Sn3N4 (space group I-43d) by r2SCAN+D3(BJ)-ATM => volume of the unit cell (Z = 4) 411.8 Å³
Sc2GaAlO6 (space group R3) by PBE => volume of the unit cell (hexagonal axes) 316.0 Å³, number of formula units Z 3, volume per atom 10.53 Å³
Y4Fe3In16 (space group P4/mmm) by r2SCAN => volume of the unit cell (23 atoms) 530.1 Å³, volume per atom 23.05 Å³
NiCu2 (space group I4/mmm) by EAM (force field) => volume of the unit cell (6 atoms) 69.21 Å³
Al8N2As4SbP (space group Fmm2) by PBEsol => volume of the unit cell (64 atoms) 1225 Å³
Ge2C (space group I-4m2) by WC => volume of the unit cell (Z = 4) 181.6 Å³
RhRu3 (space group P63/mmc) by PBEsol => volume of the unit cell (Z = 2) 106.8 Å³, volume per atom 13.35 Å³
GaAlS3 (space group Cm) by AM05 => volume of the unit cell (Z = 4) 379.1 Å³
HfWSSe3 (space group P3m1) by rev-vdW-DF2 => volume of the unit cell (6 atoms) 132.2 Å³
Ca12Si3O16(OH)4 (space group P-4) by PBEsol => volume of the unit cell 468.4 Å³, number of formula units Z 1
Sr2LaTaO6 (space group P21) by SCAN => volume of the unit cell (20 atoms) 296.6 Å³
Mg3HgSn2Se8 (space group C2/m) by r2SCAN+rVV10 => volume of the unit cell (28 atoms) 673.7 Å³
Al2HfO5 (space group Cmcm) by HSE06 => volume of the unit cell (Z = 4) 353.6 Å³
BAlSb2 (space group P-4m2) by revPBE+D3(BJ) => volume of the unit cell (Z = 1) 91.35 Å³
MgCN2 (space group P63/mmc) by r2SCAN => volume of the unit cell 86.88 Å³, number of formula units Z 2
MgZn4Se2Te3 (space group I-4m2) by PBEsol => volume of the unit cell (20 atoms) 528.4 Å³
CaAuSb (space group P63/mmc) by r2SCAN+rVV10 => volume of the unit cell 150.7 Å³, number of formula units Z 2, volume per atom 25.11 Å³
BaPbSn2O6 (space group I-42m) by PET-OMat-S (machine-learned potential) => volume of the unit cell (20 atoms) 287.4 Å³, volume per atom 14.37 Å³
Ge3Si7 (space group Imm2) by PET-MAD-S 1.6 (machine-learned potential) => volume of the unit cell 417.9 Å³, number of formula units Z 2, volume per atom 20.89 Å³
BaAu3B2 (space group P6/mmm) by r2SCAN+SOC => volume of the unit cell 100.1 Å³, number of atoms in the cell 6
BeZn2STe2 (space group P63mc) by PBEsol => volume of the unit cell 275.7 Å³, number of atoms in the cell 12
MgSnF6 (space group R-3) by r2SCAN+rVV10 => volume of the unit cell (hexagonal axes) 304.3 Å³, number of formula units Z 3
2H-WSSe (space group P63mc) by r2SCAN+rVV10 => volume of the unit cell (6 atoms) 115.7 Å³
Na2Pb2S3 (space group I213) by r2SCAN => volume of the unit cell (28 atoms) 693.8 Å³
Ga4AsTe3 (space group Cmmm) by r2SCAN => volume of the unit cell (16 atoms) 374.7 Å³, volume per atom 23.42 Å³
RbBeF3 (space group Pnma) by r2SCAN+rVV10 => volume of the unit cell 306.2 Å³, number of atoms in the cell 20
CoHfS3 (space group P-3m1) by HSE06+D3 => volume of the unit cell (Z = 2) 203.9 Å³
MgP4 (space group P21/c) by r2SCAN => volume of the unit cell 197.4 Å³, number of atoms in the cell 10
Si5C3Ge2 (space group I-4m2) by r2SCAN => volume of the unit cell (20 atoms) 278.6 Å³, volume per atom 13.93 Å³
high quartz (SiO2) by PET-OMat-S (machine-learned potential) => volume of the unit cell (Z = 3) 126.2 Å³
Y2S3 (space group P-3m1) by LDA => volume of the unit cell 116.6 Å³, number of atoms in the cell 5
TiCu2 (space group Cmcm) by PET-OMAD-S (machine-learned potential) => volume of the unit cell 154.1 Å³, number of formula units Z 4